Simulation summary

r²SCAN predicts that Cu2Ta3S6 [Cmc2_1, #36] has a bulk elastic modulus of 106 GPa.

PET-MAD-S 1.6 (machine-learned potential) gives Zn5STe4 [I-4, #82] a formation energy of -0.7 eV/atom.

r²SCAN predicts that Pd2RhGe [Fmmm, #69] has a germanium 4p occupation number per atom of 2.6 and an E_F-referenced center of mass of the occupied Ge 4p partial DOS of -4.53 eV.

r2SCAN+rVV10 gives F-43m BAs(110) covered by P-4m2 HgCdTe2(100) [zincblende (110)], coincidence cell 2 a work of separation per unit area of 0.736 J m-2, a shortest distance across the interface of 2.38 Å and an interfacial dipole energy of -0.774 eV.